DFT results

Compound & Symmetry & Theory & Result \\
\hline
LaNaK$_2$Br$_6$ & P2$_1$/c & r²SCAN+rVV10 & potassium 3p occupation number per atom 6.0; K 3p-band center vs. VBM (occupied states) -11.53 eV; lanthanum 5d occupation number per atom 1.6; lanthanum 4f occupation number per atom 0.2; La 4f-band center vs. VBM (occupied states) -0.45 eV; bromine 4p occupation number per atom 5.6 \\
BeBaH$_4$ & P4$_2$/nmc & DFT-r2SCAN & barium 5p occupation number per atom 6.0; Ba 5p-band center vs. VBM (occupied states) -11.15 eV; hydrogen 1s occupation number per atom 1.2; H 1s-band center vs. VBM (occupied states) -1.73 eV \\
Au$_2$Cs$_4$Te & I-42d & DFT-r2SCAN & cesium 5p occupation number per atom 6.0; Cs 5p-band center vs. VBM (occupied states) -8.68 eV; gold 5d occupation number per atom 10; Au 5d-band center vs. VBM (occupied states) -2.33 eV; tellurium 5s occupation number per atom 1.8; Te 5s-band center vs. VBM (occupied states) -8.67 eV \\
NpPdPbSe$_3$ & P2$_1$/m & r²SCAN+rVV10 & lead 6s occupation number per atom 1.9; Pb 6s-band center vs. E$_F$ (occupied states) -7.79 eV; lead 6p occupation number per atom 1.6; palladium 4d occupation number per atom 9.2; Pd 4d-band center vs. E$_F$ (occupied states) -2.48 eV; neptunium 6d occupation number per atom 2.2 \\
Y7Co6Sn23 & P-3m1 & DFT-r2SCAN & yttrium 4d occupation number per atom 2.3; Y 4d-band center vs. E$_F$ (occupied states) -2.65 eV; cobalt 3d occupation number per atom 8.1; Co 3d-band center vs. E$_F$ (occupied states) -1.71 eV; tin 5s occupation number per atom 1.5; Sn 5s-band center vs. E$_F$ (occupied states) -7.39 eV \\
FeV(PO4)2 & P1 & r²SCAN+U & iron 3d occupation number per atom 5.9; Fe 3d-band center vs. VBM (occupied states) -4.90 eV; vanadium 3d occupation number per atom 3.0; V 3d-band center vs. VBM (occupied states) -3.79 eV; phosphorus 3p occupation number per atom 1.0; P 3p-band center vs. VBM (occupied states) -6.87 eV \\
Sn$_2$Cd$_3$Rb$_2$S$_8$ & P-1 & r²SCAN+rVV10 & rubidium 4p occupation number per atom 6.0; Rb 4p-band center vs. VBM (occupied states) -9.92 eV; cadmium 4d occupation number per atom 10; Cd 4d-band center vs. VBM (occupied states) -7.65 eV; tin 5s occupation number per atom 1.2; Sn 5s-band center vs. VBM (occupied states) -7.93 eV \\
CaLaY2Fe & P4/mmm & DFT-r2SCAN & lanthanum 5d occupation number per atom 2.6; La 5d-band center vs. E$_F$ (occupied states) -1.36 eV; lanthanum 4f occupation number per atom 0.2; La 4f-band center vs. E$_F$ (occupied states) -0.90 eV; yttrium 4d occupation number per atom 2.0; Y 4d-band center vs. E$_F$ (occupied states) -1.27 eV \\
NpTlGeSe$_3$ & P2$_1$/m & r²SCAN+rVV10 & thallium 6s occupation number per atom 1.9; Tl 6s-band center vs. VBM (occupied states) -5.60 eV; thallium 6p occupation number per atom 0.9; neptunium 6d occupation number per atom 2.0; neptunium 5f occupation number per atom 4.2; Np 5f-band center vs. VBM (occupied states) -0.74 eV \\
ScBaRbSi$_3$O$_9$ & P2$_1$/c & DFT-r2SCAN & rubidium 4p occupation number per atom 6.0; Rb 4p-band center vs. VBM (occupied states) -8.79 eV; barium 5p occupation number per atom 5.9; Ba 5p-band center vs. VBM (occupied states) -10.45 eV; scandium 3d occupation number per atom 1.1; Sc 3d-band center vs. VBM (occupied states) -2.42 eV \\
Ga$_6$CaSe$_{10}$ & C2 & r²SCAN+rVV10 & gallium 4s occupation number per atom 1.0; Ga 4s-band center vs. VBM (occupied states) -7.05 eV; gallium 4p occupation number per atom 1.7; selenium 4p occupation number per atom 4.5; Se 4p-band center vs. VBM (occupied states) -2.40 eV \\
GaZr$_2$C & R-3m & DFT-r2SCAN & carbon 2p occupation number per atom 3.3; C 2p-band center vs. E$_F$ (occupied states) -3.19 eV \\
beta-tin(II) pyrophosphate & P-1 & DFT-r2SCAN & tin 5s occupation number per atom 1.7; Sn 5s-band center vs. VBM (occupied states) -3.59 eV; tin 5p occupation number per atom 1.0; Sn 5p-band center vs. VBM (occupied states) -3.86 eV; phosphorus 3p occupation number per atom 1.1; P 3p-band center vs. VBM (occupied states) -6.47 eV \\
InZnSr$_4$ & P4/mmm & DFT-r2SCAN & zinc 3d occupation number per atom 10; Zn 3d-band center vs. E$_F$ (occupied states) -7.10 eV; indium 5s occupation number per atom 1.7; In 5s-band center vs. E$_F$ (occupied states) -5.10 eV; indium 5p occupation number per atom 3.0; In 5p-band center vs. E$_F$ (occupied states) -1.15 eV \\
GaKI$_4$ & P2$_1$/c & r²SCAN+rVV10 & potassium 3p occupation number per atom 6.0; K 3p-band center vs. VBM (occupied states) -12.90 eV; gallium 4s occupation number per atom 1.1; Ga 4s-band center vs. VBM (occupied states) -6.72 eV; gallium 4p occupation number per atom 1.8; iodine 5p occupation number per atom 5.3 \\
MgNi5P3 & Cmcm & DFT-r2SCAN & nickel 3d occupation number per atom 8.9; Ni 3d-band center vs. E$_F$ (occupied states) -2.60 eV; phosphorus 3p occupation number per atom 4.0; P 3p-band center vs. E$_F$ (occupied states) -5.28 eV \\
Sn$_2$NiY & Immm & DFT-r2SCAN & tin 5p occupation number per atom 2.9; Sn 5p-band center vs. E$_F$ (occupied states) -3.25 eV \\
InTaO4 & C2/m & DFT-r2SCAN & oxygen 2p occupation number per atom 4.9; O 2p-band center vs. VBM (occupied states) -2.15 eV \\
Pd$_2$Ni$_2$Ti$_2$ZrAs$_4$ & Pm & DFT-r2SCAN & zirconium 4d occupation number per atom 3.0; Zr 4d-band center vs. E$_F$ (occupied states) -3.12 eV; titanium 3d occupation number per atom 3.0; Ti 3d-band center vs. E$_F$ (occupied states) -2.33 eV; nickel 3d occupation number per atom 8.9; Ni 3d-band center vs. E$_F$ (occupied states) -2.22 eV \\
ordered Sr$_{0.5}$Ca$_{3.5}$Co$_3$FeO$_{12}$ & Amm2 & r²SCAN+U & cobalt 3d occupation number per atom 6.8; Co 3d-band center vs. E$_F$ (occupied states) -5.10 eV; iron 3d occupation number per atom 5.6; Fe 3d-band center vs. E$_F$ (occupied states) -5.87 eV; oxygen 2p occupation number per atom 5.1; O 2p-band center vs. E$_F$ (occupied states) -2.67 eV \\
CIPSe & P-31c & r²SCAN+rVV10 & copper 3d occupation number per atom 9.8; Cu 3d-band center vs. VBM (occupied states) -1.39 eV; indium 5s occupation number per atom 1.0; In 5s-band center vs. VBM (occupied states) -6.59 eV; indium 5p occupation number per atom 1.6; phosphorus 3p occupation number per atom 3.1 \\
Al$_2$Au$_4$CuLa & R-3m & DFT-r2SCAN & gold 5d occupation number per atom 9.6; Au 5d-band center vs. E$_F$ (occupied states) -5.31 eV; aluminum 3p occupation number per atom 2.5; Al 3p-band center vs. E$_F$ (occupied states) -3.83 eV \\
Y$_8$C$_3$OS$_3$ & R-3m & DFT-r2SCAN & sulfur 3p occupation number per atom 4.7; S 3p-band center vs. E$_F$ (occupied states) -4.78 eV \\
C$_6$H$_4$Cl$_2$CoN$_2$ & Pnma & r²SCAN+rVV10 & hydrogen 1s occupation number per atom 0.7; H 1s-band center vs. VBM (occupied states) -6.42 eV; chlorine 3p occupation number per atom 5.6; Cl 3p-band center vs. VBM (occupied states) -2.85 eV \\